Calculated properties

ScRhO₃ in R-3, #148 by HSE06 -> calculated energy gap 3.46 eV